Calculated properties

DFT-r2SCAN run on SrMg2Ir2 (I4/mmm) finished: D(EF) = 0.17 per eV per atom
DFT-HSE06 run on Ba2ScRuO6 (Fm-3m) finished: high-frequency relative permittivity = 5.43, index of refraction = 2.33, birefringence δ = 0.000, normal-incidence reflectance below the band gap = 0.160, αe = 19.2 Å³ per formula unit
DFT-r2SCAN run on wurtzite-derived Mg₂PN₃ finished: density = 3.12 g cm⁻³, signed distance to the hull of all other phases (positive above) = -244 meV per atom, atomisation energy per atom = 4.65 eV/atom
HSE06+SOC run on CdIn₄P₄S (R3m), electrons in the conduction band finished: Seebeck coefficient at 900 K and a carrier concentration of 1e+18 cm⁻³ = -354 μV/K, Seebeck coefficient at 900 K and a carrier concentration of 1e+19 cm⁻³ = -173 μV/K